Simulation summary

Task: estimate the rigid-ion Morse (force field) result for barium strontium zirconium oxide (BaSrZr2O6) (No. 38) (remark: doubtful).
Answer: unit cell volume (20 atoms) 291.6 Å³

Q: What does PET-OMat-S (machine-learned potential) give for ZnHfN2 (I-42d)?
A: The unit cell volume (Z = 4) is 220.2 Å³ and the volume per atom is 13.76 Å³.

Q: What does r²SCAN give for rubidium indium selenide (RbInSe) (No. 11)?
A: The unit cell volume (Z = 2) is 203.4 Å³.

Q: What does PET-OMAD-S (machine-learned potential) give for BeCd3Te3Se (No. 160)?
A: The unit cell volume (hexagonal axes, Z = 3) is 701.6 Å³.

Task: estimate the r²SCAN result for the Fe-Ir compound FeIr3 (No. 221) (remark: not the ground state; doubtful).
Answer: unit cell volume (Z = 1) 53.02 Å³ and volume per atom 13.26 Å³

Q: What does r²SCAN give for samarium cobalt phosphide (SmCo2P2) (No. 129)?
A: The unit cell volume (Z = 2) is 141.6 Å³ and the volume per atom is 14.16 Å³.

Task: estimate the AM05 result for Sn2SiN4 (No. 74).
Answer: unit cell volume (28 atoms) 322.8 Å³

Task: estimate the PET-MAD-S 1.6 (machine-learned potential) result for titanium tin oxide (TiSnO4) (No. 119).
Answer: unit cell volume (12 atoms) 151.4 Å³ and volume per atom 12.61 Å³

Task: estimate the r²SCAN result for the Ru-Mn compound Ru7Mn3 (No. 156).
Answer: unit cell volume (10 atoms) 127.2 Å³

Q: What does PBEsol give for the Mg-Zn-In compound Mg2ZnIn (No. 123)?
A: The unit cell volume is 79.52 Å³ and the number of formula units Z is 1.

Task: estimate the r2SCAN+rVV10 result for lanthanum copper gold antimonide (La4CuAu2Sb8) (No. 121).
Answer: unit cell volume (Z = 2) 813.0 Å³

Q: What does PET-OMat-S (machine-learned potential) give for AgS4Br (No. 88) (remark: doubtful: it relaxed to a cell whose proportions differ from the given one's by over 8%)?
A: The unit cell volume is 646.4 Å³ and the number of formula units Z is 4.

Task: estimate the r2SCAN+rVV10 result for rubidium niobium arsenide (Rb7NbAs4) (No. 31).
Answer: unit cell volume (Z = 2) 850.1 Å³

Task: estimate the r2SCAN+rVV10 result for KRbI2O6 (No. 6).
Answer: unit cell volume 175.6 Å³ and number of formula units Z 1

Q: What does PBEsol give for Hf2Nb2CN2 (No. 44)?
A: The unit cell volume (Z = 2) is 176.5 Å³.

Task: estimate the r2SCAN+rVV10 result for sodium barium telluride (Na2Ba2Te3) (No. 199).
Answer: unit cell volume 1036 Å³ and number of formula units Z 4